crystal	symmetry	case	theory	remark	result
Rb2ZnCrS4	Fddd, orthorhombic	-	r2SCAN+rVV10	-	energy separation to the next valence band of the same spin 0.01 eV
Mg2GaSbN4	Pmn2_1, orthorhombic	beryllium interstitial	the study of a defect (r2SCAN, against HSE06's band edges)	-	E_f(defect) at E_F = (E_V + E_C)/2 for the most favorable chemical potentials 1.76 eV; interstitial formation energy at mid-gap (elemental reference) -0.46 eV
CaPt3As	I4mm	-	r²SCAN	-	lightness in the CIE L*a*b* color space 77; colour parameter a* 6; color parameter b* -3; C*_ab 6
GaSiS3	P-31m, trigonal	at 300 K	r2SCAN+rVV10	-	phonon frequency below which 50% of the heat is carried for a grain size of 100 nm 51 cm^-1; phonon frequency below which 90% of the heat is carried for a grain size of 100 nm 163 cm^-1
Pb3SnSeSTe2	Cm, monoclinic	1 + 1 superlattice	r2SCAN+rVV10	-	strong-absorption onset (α = 10 μm⁻¹) 1.305 eV; R(589 nm) 55.54 %; n(589 nm) 5.833; k (589 nm) 2.406; n(193 nm) 1.005; k (193 nm) 1.685
Ti5MnCo4	P4/mmm, tetragonal	-	r²SCAN	-	formation energy from the elements -0.36 eV atom⁻¹
HgZnGeS4	I-4	-	r2SCAN shifted to the HSE06 gap	-	refractive index at 589 nm (E ⊥ c) 2.70; refractive index at 589 nm for light polarized along c 2.67
LiScGeO4	Pnma	-	r²SCAN	-	modulus of rigidity 63 GPa; elastic modulus 157 GPa
wurtzite aluminum nitride	P6_3mc, hexagonal	gallium–vacancy complex (Ga_Al–V_N)	HSE	-	association energy (positive if bound) for Ga_Al⁰ + V_N⁺³ ⇌ (Ga_Al-V_N)⁺³ 0.40 eV; association energy (positive if bound) for Ga_Al⁰ + V_N⁺² ⇌ (Ga_Al-V_N)⁺² 0.39 eV; association energy (positive if bound) for Ga_Al⁰ + V_N⁺¹ ⇌ (Ga_Al-V_N)⁺¹ 0.48 eV; association energy (positive if bound) for Ga_Al⁰ + V_N⁰ ⇌ (Ga_Al-V_N)⁰ 0.66 eV; association energy (positive if bound) for Ga_Al⁰ + V_N⁻¹ ⇌ (Ga_Al-V_N)⁻¹ 0.94 eV; association energy (positive if bound) for Ga_Al⁰ + V_N⁻² ⇌ (Ga_Al-V_N)⁻² 1.11 eV
V5Si	Cmmm, orthorhombic	-	HSE	-	average DOS within approximately ±0.2 eV of the Fermi level 0.511 states/eV per atom
hafnium monosulfide (HfS)	I4_1md, tetragonal	-	r²SCAN	-	n-type DOS effective mass 1.7 m_0; effective density of states for electrons at T = 300 K 5.5e+19 cm⁻³; energy separation between the two lowest conduction bands 0.35 eV; hole effective mass m_p* 0.14 m_0; effective hole mass for density of states calculations 0.36 m_0; valence-band effective DOS at 300 K 5.5e+18 cm⁻³
Ga2Al3As4Sb	Imm2	-	r²SCAN	-	volume per atom 24.0 A^3/atom
In5AlAs3Bi3	P3m1, trigonal	-2% uniaxial strain along [11-20]	GGA-PBEsol	-	lowest optical phonon frequency at Γ (imaginary shown as negative) 17.15 cm^-1
Mg3RhAu2	P4/mmm, tetragonal	-	r²SCAN	-	Mg–Rh nearest-neighbor distance 2.69 Å; Mg–Au nearest-neighbor distance 2.82 Å
HgCdTeSe	R3m, rhombohedral	vanadium on the cadmium site, in the growth that favours it most	r2SCAN+rVV10 with HSE06 band edges	further charges may be stable	charge-state +1 formation energy (E_F at the VB maximum) 0.91 eV; charge-state 0 formation energy (E_F at the VB maximum) 1.27 eV
SrAl2Se4	Cccm, orthorhombic	bromine on the selenium site, site 8l at 0.24 0.92 0, in the growth that favours it most	r2SCAN+rVV10 with HSE06 band edges	further charges may be stable	charge-state +1 formation energy (E_F at the VB maximum) -1.16 eV; charge-state 0 formation energy (E_F at the VB maximum) 2.08 eV; charge-state -1 formation energy (E_F at the VB maximum) 4.85 eV
In3BiTe	P21/m	-	r2SCAN+rVV10	-	Re(ε) at 633 nm 2.1; ε_2 at 633 nm 31
RbNaZn2P2	P-3m1, trigonal	sodium antisite on the zinc site, in the growth that favours it most	r2SCAN with HSE06 band edges	further charges may be stable	charge-state 0 formation energy (E_F at the VB maximum) 1.38 eV; charge-state -1 formation energy (E_F at the VB maximum) 2.07 eV
LaCuSi (10-10) surface	P6_3/mmc, hexagonal	terminated by half a plane of La over CuSi	r²SCAN	-	γ_surf 1.45 J/m²
RbCeMnO4	Imma, orthorhombic	-	r2SCAN+U	-	magnetic moment at the Ce site 0.07 μ_B; magnetic moment at the Mn site 3.40 μ_B
CuHg2AlSe4	I-4	Hg on Cu's site	HSE	-	(+1/0) defect level above the top of the valence band 0.87 eV; (+1/0) defect level below the bottom of the conduction band 0.00 eV
RaNbO3	Pm-3m	-	r²SCAN	-	reflectance difference between polarizations at 633 nm 0 points
Ir5Be3Si2	P212121	-	r²SCAN	-	magnetization M 0.00 μ_B/atom
CaNTe	P2_1/c, monoclinic	-	r2SCAN+rVV10	-	energy above the hull (EAH) 102 meV/atom; cohesive energy of the solid 4.37 eV atom⁻¹; density 3.40 g cm⁻³; SOC-corrected formation energy -1.192 eV atom⁻¹